Simulation summary

[DFT (r2SCAN)] CsRuAs [P4/nmm, no. 129]: volume = 27.6 Å³ per atom
[r2SCAN+rVV10] Cu7O8 [P-1, no. 2]: density = 5.98 g/cm³, cohesive energy = 4.17 eV/atom, states at Fermi level = 0.165 per eV per atom
[MACE-MPA-0 (machine-learned potential)] γ-TiAl, at 20 GPa: lowest optical phonon at the zone centre (negative if imaginary) = 288.4 cm⁻¹
[a learned potential, at 300 K with vibrations, on a structure that the potential relaxed and DFT didn't] Sc2CSb [P63/mmc]: volume at 300 K with vibrations by a learned potential = 17.84 Å³ per atom
[HSEsol] Ba3Bi2Si3O12 [P-1, no. 2]: volume = 16.0 Å³ per atom
[DFT (r2SCAN)] ZnInAlS3 [R3m, no. 160]: density = 4.13 g/cm³, energy above competing phases = 128 meV/atom, cohesive energy = 3.59 eV/atom
[hybrid DFT (HSE06)] YCuAsI [P-3m1, no. 164]: theoretical least direct gap = 2.13 eV
[optB88-vdW] 2H-ZnSe: formation energy = -0.67 eV per atom; vs experiment: ZnSe (cubic, F-43m): formation enthalpy = -168 kJ/mol
[PBE+D3(BJ)] B2NAs [P-4m2, no. 115], +2% biaxial strain in the (100) plane, other dimensions held: theoretical band gap = 0.00 eV
[an independent-particle absorption spectrum (r2SCAN, shifted to HSE06's gap)] BaMgPF [P4/nmm]: photon energy at which absorption reaches 1 per μm = 3.14 eV, electronic permittivity by independent particles = 5.40, spread of the onset of absorption between polarisations = 0.23 eV, theoretical height of the onset of absorption above the band gap = 0.68 eV
[DFT (r2SCAN)] LiScS2 [I41/amd] (remark: without LO-TO splitting): highest zone-center phonon = 301 cm⁻¹
[r2SCAN+rVV10] Ca2Pb6Sn11O30 [R-3, no. 148]: density = 6.67 g/cm³, energy above competing phases = 79 meV/atom, cohesive energy = 4.83 eV/atom
[DFT-PBE] pyrite-type RuS2 [Pa-3, no. 205]: formation energy = -0.57 eV per atom; vs experiment: formation enthalpy = -49.2 kcal/mol (298 K)
[hybrid DFT (HSE06)] FrPdF3 [R-3m, no. 166]: largest atomic moment = 1.44 μB, magnetisation = 0.12 T
[r2SCAN+rVV10] BaTa2O5F2 [I4/mmm, no. 139]: formation energy = -3.35 eV per atom
[a calculation of effective masses (r2SCAN on HSE06's structure, without spin-orbit coupling)] SrSnO3 [Imma, no. 74]: hole mass in the lightest direction = 1.40 mₑ, hole mass in the heaviest direction = 2.89 mₑ, holes' distance to the next band at their edge = 0.54 eV, electrons' least distance to the next band, among the states near their edge = 3.74 eV, holes' least distance to the next band, among the states near their edge = 0.15 eV
[DFT (r2SCAN)] Th2Pd2In [P4/mbm]: magnetic moment = 0.00 μB per atom
[MACE-MPA-0 (machine-learned potential)] Mg4CdZnAs4 [Pm, no. 6]: shear modulus (Hill average) = 19.62 GPa, Young's modulus (Hill average) = 51.40 GPa, Poisson's ratio (Hill average) = 0.310, longitudinal speed of sound in a polycrystal = 4.036 km/s, transverse speed of sound in a polycrystal = 2.118 km/s, elastic Debye temperature = 252.4 K
[DFT (r2SCAN)] La2Hf2Ta2N5 [R-3m, no. 166]: density = 11.49 g/cm³, cohesive energy = 6.79 eV/atom, states at Fermi level = 0.429 per eV per atom
[the learned potential PET-MAD, at its own relaxed structure and not DFT's] Li2Ag2SiTe4 [Pban]: volume by a learned potential = 32.98 Å³ per atom, formation energy by a learned potential = -0.398 eV per atom, energy above rivals by a learned potential = 81 meV per atom
[DFT (LDA)] NbWMo2 [Fm-3m]: density of states within about 0.2 eV of the Fermi level = 0.493 states/eV per atom, mean Fermi velocity = 6.918 10⁵ m/s
[hybrid DFT (HSE06)] LaPtSb [F-43m, no. 216]: theoretical band gap = 0.78 eV
[DFT (r2SCAN)] NiRhIr8 [P4/m, no. 83]: density = 20.37 g/cm³, energy above competing phases = 19 meV/atom, cohesive energy = 6.70 eV/atom, states at Fermi level = 1.09 per eV per atom
[PET-OMAD-S (machine-learned potential)] ZrTa3C4 [Pm-3m, no. 221]: shear modulus (Hill average) = 157.5 GPa, Young's modulus (Hill average) = 398.5 GPa, highest zone-centre vibration of the computed cell = 667.1 cm⁻¹, energy of mixing from ZrC and TaC in the Fm-3m structure = -23.05 meV/atom, Poisson's ratio (Hill average) = 0.265, longitudinal speed of sound in a polycrystal = 6.271 km/s